Simulation summary

- Sc3IrAg2 [Cmmm], (001) surface, ending in 3 Ag over 3 Sc and, on the other side, ending in 3 Sc over Ir2Ag: DFT (r2SCAN) average surface energy 1.26 J/m2, mean direction-averaged surface stress (tensile positive) 1.5 N/m
- BaWN3 [P2_1/c, monoclinic]: DFT (r2SCAN) m*_DOS,e 3.34 mₑ, m*_DOS,h 3.75 mₑ, smallest splitting between the lowest and next conduction bands near the conduction band minimum 0.00 eV, m*e along the lightest axis 0.46 mₑ, m*e along the heaviest axis 3.13 mₑ, magnitude of the exchange splitting of the conduction band edge 0.00 eV
- Nb12GaSn3 [Pmmm, orthorhombic]: DFT (r2SCAN) Nb 4d partial density of states at the Fermi level per eV per Nb atom 1.65, Ga 4s partial density of states at the Fermi level per eV per Ga atom 0.047, Ga 4p partial density of states at the Fermi level per eV per Ga atom 0.52, Sn 5s partial density of states at the Fermi level per eV per Sn atom 0.036, Sn 5p partial density of states at the Fermi level per eV per Sn atom 0.39
- PbV4O9 [P4/n, tetragonal], temperature: 300: r2SCAN+U (remark: without scattering by spins) largest eigenvalue of κ_lat (r2SCAN+U, phonon BTE, T = 300 K) 5.09 W m⁻¹ K⁻¹, average lattice thermal conductivity of the isotopically pure crystal at 300 K (BTE, r2SCAN+U) 4.15 W m⁻¹ K⁻¹, r2SCAN+U phonon thermal conductivity in the a direction at 300 K from Boltzmann transport theory 5.09 W m⁻¹ K⁻¹, r2SCAN+U phonon thermal conductivity in the b direction at 300 K from the Boltzmann transport equation 5.09 W m⁻¹ K⁻¹, c-axis lattice thermal conductivity at 300 K from the Boltzmann transport equation with r2SCAN+U 2.20 W m⁻¹ K⁻¹
- HfMo3Se2Te6 [P3m1]: DFT (LDA) mean atomic volume 24 Å³/atom
- CrV3O10 [P-4m2, tetragonal]: hybrid DFT (HSE06) largest unsigned sphere-projected magnetic moment among chromium sites 0.75 μ_B
- MgZrPd6 [P4/mmm, tetragonal]: DFT (r2SCAN) magnitude of e²qQ/h at the Zr site 11.3 MHz, Zr NQR frequency ν_NQR (highest line) 3.39 MHz
- TaRh [P4/nmm, tetragonal]: hybrid DFT (HSE06) density of electronic states g(E) within roughly 0.2 eV on either side of the Fermi level 0.599 states/eV per atom
- Ir5In2Sn5 [I4mm, tetragonal]: DFT (r2SCAN) average Bader charge of Ir -1.04 e, average Bader charge of In 0.74 e, average Bader charge of Sn 0.74 e
- In2SnAs3 [Imm2, orthorhombic]: r2SCAN+rVV10 principal EFG component Vzz at the In site -3.96 ×10²¹ V/m², In quadrupolar asymmetry parameter ηQ 0.28, magnitude of e²qQ/h at the In site 73.9 MHz, In NQR frequency ν_NQR (highest line) 12.2 MHz, principal EFG component Vzz at the Sn site -5.04 ×10²¹ V/m², Sn quadrupolar asymmetry parameter ηQ 0.02
- MnP-type RhSb, (0 0 1)-oriented surface, 12.6 Å thick film: r2SCAN+SOC (remark: doubtful: it includes the strain energy of another functional's geometry) E_surf 1.0 J/m2
- La2ScInO6 [P2_1/c, monoclinic]: MACE-MPA-0 (machine-learned potential) (remark: without LO-TO splitting) highest phonon wavenumber at q = 0 (without LO–TO splitting) 599 cm-1
- bustamite-type CaFeSi2O6: r2SCAN+U average volume of calcium atoms by Bader partitioning 11.8 Å^3, average volume of iron atoms by Bader partitioning 10.1 Å^3, average volume of silicon atoms by Bader partitioning 2.8 Å^3, average volume of oxygen atoms by Bader partitioning 15.6 Å^3
- Y3PtAgAuIn3 [P-6, hexagonal]: DFT (r2SCAN) calculated electronic band gap 0.0 eV
- Ac2P3N7 [C2/c, monoclinic]: DFT (r2SCAN) ΔEf -1.2 eV per atom
- Ba2AgScO4 [P4/mmm]: AMSET without the carriers' screening of phonons (r2SCAN's bands fitted to HSE06's, with spin-orbit coupling) electron mobility at 900 K (AMSET) 1 cm² V⁻¹ s⁻¹, maximum n-type power factor at 900 K (AMSET) 3.5 μW/(cm K²), AMSET thermopower at n = 10¹⁹ cm⁻³ and T = 900 K -520 uV/K, peak n-type ZT at 900 K with an assumed lattice thermal conductivity 0.27, AMSET-calculated n-type mobility at 900 K along the axis with the second-highest mobility 2 cm² V⁻¹ s⁻¹, 1/τ_POP (electrons, pure crystal, 900 K) 992.0 per ps